SnB4S7 [No. 31] by r2SCAN meta-GGA -> ΔHf -0.5 eV/atom
LaYO3 [No. 191] by HSE06 hybrid DFT -> computed E_gap 3.2 eV
Ag2SnSe3 [Fdd2], Na substituting for Ag (site 1 of 3), 1 in 8 by r2SCAN meta-GGA (remark: doubtful: it includes the strain energy of another functional's geometry) -> ΔE_sub -1.8 eV
ordered Mg0.8Zn0.2Au [No. 123] by r2SCAN meta-GGA -> imaginary dielectric function ε2 (interband only) at 3 eV 3.1, imaginary dielectric function ε2 (interband only) at 5 eV 2.6
ZnV2Cl6 [No. 12] by r2SCAN+U+rVV10 -> distance to the convex hull 4 meV per atom, mass density 3.28 g cm⁻³
Au6Ge5S9 [P2221] by r2SCAN+rVV10 -> mass density 6.92 g cm⁻³, ΔE vs. competing phases 88 meV per atom, cohesive energy per atom 3.72 eV/atom, density of states at the Fermi energy 0.16 per eV per atom
SrBa3S4 [P4/mmm] by PET-OMat-S (machine-learned potential) -> lowest zone-center optical phonon frequency (negative if imaginary) 46.92 1/cm, average κL at 300 K 3.850 W/m·K, phonon thermal conductivity perpendicular to the c-axis at 300 K 3.966 W/m·K, c-axis lattice thermal conductivity at 300 K 3.619 W/m·K, κl,avg (300 K, no isotope scattering) 3.862 W/m·K
Li2NdGdF8 [No. 82] by r2SCAN meta-GGA -> ΔE to VB top of opposite spin 0.32 eV
C10H8O6Zn [No. 15] by r2SCAN+rVV10 -> elastic stiffness C46 -3.3 GPa
Ba4TiSn3Si12O36 [No. 149] by r2SCAN meta-GGA -> distance to the convex hull 0.0 meV per atom, cohesive energy per atom 6.20 eV/atom, mass density 4.01 g cm⁻³, spin-orbit-corrected formation energy per atom -2.966 eV/atom
CdPb3S3Se [No. 160] by DFT (PBEsol) -> lowest zone-center optical phonon frequency (negative if imaginary) 41.09 1/cm
LiSr2BiS4 [No. 74] by r2SCAN meta-GGA -> shortest Li–S distance 2.79 Å, shortest Bi–S distance 2.82 Å, shortest Sr–S distance 2.95 Å
La2MgMnO6 [R-3] by r2SCAN+U -> highest Γ-point phonon frequency without LO–TO splitting 720 1/cm, strongest IR peak intensity normalized to the sum of all IR intensities 23 %, IR intensity of the strongest mode 2139 km/mol per formula unit, volume-normalised total infrared band strength 79.53 km/mol per Å³, frequency of the most intense IR-active mode 377 1/cm
TiPt3S6Te2 [P3m1] by HSE06+D3(BJ) -> magnetic moment per atom 0.0 μ_B/atom
MnCoRhGa(111) surface [No. 216], top layer Mn, then Rh by r2SCAN meta-GGA -> vacuum work function 4.0 eV
CaAg2Ga6 [Immm] by r2SCAN meta-GGA -> Ca 3d partial density of states at the Fermi level per eV per Ca atom 0.22, Ag 4d partial density of states at the Fermi level per eV per Ag atom 0.12, Ga 4s partial density of states at the Fermi level per eV per Ga atom 0.042, Ga 4p partial density of states at the Fermi level per eV per Ga atom 0.40
NbS3-I [P-1], As on S's site, site 2i at 0.04 0.13 0.84, in the growth that favours it most by r2SCAN+rVV10 with HSE06 band edges -> formation energy (EF = Eg/2) 0.79 eV
Sc2Sb [I4/mmm] by r2SCAN meta-GGA -> computed E_gap 0.0 eV
CaAl2B2O7 [No. 155] by MACE-MPA-0 (machine-learned potential) -> lowest zone-center optical phonon frequency (negative if imaginary) 55.01 1/cm
Cs4V2O3(SO4)4 [P-1] by r2SCAN meta-GGA -> number of 2p electrons per oxygen atom in filled states 4.8, band center ε_2p − E_VBM of occupied O states -2.78 eV
Li5(PO4)F2 [Amm2] by r2SCAN meta-GGA -> electron effective mass along c 0.64 m₀, b-axis electron effective mass 0.75 m₀, effective electron mass in the a direction 0.76 m₀
La3Y2Si2O12 [No. 12] by r2SCAN meta-GGA -> ΔHf -3.4 eV/atom
MgMnCr4Se8 [No. 216] by MACE-MPA-0 (machine-learned potential) -> lowest zone-center optical phonon frequency (negative if imaginary) 80.55 1/cm
AgZnGaTe3 [No. 8], V(Te) center, Wyckoff position 2a (0.5, 0, 0.73) by HSE06 hybrid DFT (remark: further charges may be stable) -> transition level ε(0/-2) measured from the VBM 0.83 eV, transition level ε(0/-2) measured down from the CBM 0.14 eV
K4MnBr6 [No. 167], T/K = 300 by r2SCAN+U+rVV10 -> frequency below which phonons contribute 50% of κL in 100 nm grains 31 1/cm, frequency below which phonons contribute 90% of κL in 100 nm grains 89 1/cm
LaY3Ru [No. 2] by r2SCAN meta-GGA -> mean atoms-in-molecules (AIM) basin volume for La 34.6 Å^3, mean atoms-in-molecules (AIM) basin volume for Y 27.9 Å^3, mean atoms-in-molecules (AIM) basin volume for Ru 35.4 Å^3
CaRu2C2 [No. 70] by r2SCAN meta-GGA -> bulk resistivity times mean free path along the axis where the product is largest 47.1 ×10⁻¹⁶ Ω m²
GaRhF6(10-14) surface [No. 148], top layer 2 F, then GaRhF2, from the bulk band edges by HSE06 hybrid DFT -> surface IP 10.0 eV
ScNbIr2Sb2 [No. 31] by r2SCAN meta-GGA -> Raman shift of the strongest line 212 1/cm, area % of the strongest Raman peak 14, absolute Raman efficiency of the dominant peak 1300 ×10⁻⁹ per cm per sr, combined scattering efficiency of all Raman-active modes 9500 ×10⁻⁹ per cm per sr, average high-frequency dielectric constant ε∞ 15.95
IrSnSe4 [No. 10] by rev-vdW-DF2 -> ΔHf -0.3 eV/atom
CuB2O4 [No. 122] by r2SCAN meta-GGA -> bulk modulus B0 190 GPa
Li2CdZrF8 [I-4] by r2SCAN meta-GGA -> Li RMS displacement per axis at 298 K 0.118 Å, Cd RMS displacement per axis at 298 K 0.088 Å, Zr RMS displacement per axis at 298 K 0.078 Å, F RMS displacement per axis at 298 K 0.112 Å